Simulation summary

* RhPd2Pt (P4/mmm, tetragonal): r2SCAN N_4d(EF) of Rh in states/(eV·Rh atom) 1.27, N_4d(EF) of Pd in states/(eV·Pd atom) 0.87, N_5d(EF) of Pt in states/(eV·Pt atom) 1.10
* HgMn3STe3 (Amm2, orthorhombic), on the lattice of HgZn3STe3: HSE06 largest on-site spin moment 4.599 μ_B
* AgTeO2(NO3) (Pbcn, orthorhombic), (100) surface, outermost layer O, subsurface O and AgTeON, from the bulk band edges: r2SCAN surface IP 6.73 eV
* YMg2Co (P-1, triclinic): r2SCAN maximum sphere-projected spin moment 1.29 μ_B
* PdPtS2 (Pmmm, orthorhombic), negative charge carriers (e⁻): HSE06 + spin-orbit coupling S (300 K, doping 1e+18 cm⁻³) -421 uV/K, S (300 K, doping 1e+19 cm⁻³) -233 uV/K, S (300 K, doping 1e+20 cm⁻³) -105 uV/K, S (300 K, doping 1e+21 cm⁻³) -35 uV/K
* RbKMnSe2S (C2/m, monoclinic): r2SCAN+rVV10 electron density-of-states effective mass 8.2 m_e, effective density of states for electrons at T = 300 K 5.9e+20 cm^-3, energy difference from the first conduction band to the next with the same spin 0.00 eV, effective mass (holes) 7.2 m_e, density of states effective mass of holes 12 m_e, valence band effective density of states Nv at 300 K 1e+21 cm^-3
* wolframite-type InVO4 (P2/c), (11-1) surface, ending in 2 O over O, from the bulk band edges: r2SCAN surface IP 7.52 eV
* Ni3Ag2Bi (P-6m2): r2SCAN lowest optical-branch frequency at the BZ center (negative for an imaginary mode) 23.88 1/cm
* LaGa2Al6 (P4/mmm): r2SCAN DOS at the Fermi level 0.45 per eV per atom
* Ta3VMo2Si12 (C222, orthorhombic): r2SCAN, with independent particles film extinction coefficient at 365 nm 2.39, optical constant n of the film at a wavelength of 365 nm 3.97
* CsCeCuS3 (Cmcm): r2SCAN+rVV10 mean Cs Bader volume 36.2 Å³, mean Ce Bader volume 18.1 Å³, mean Cu Bader volume 13.6 Å³, mean S Bader volume 30.0 Å³
* FrHgCl2 (I4mm, tetragonal): r2SCAN+rVV10 energy above the convex hull 55 meV per atom, crystal density 6.13 g/cm^3, heat of formation with spin-orbit effects included -1.439 eV atom⁻¹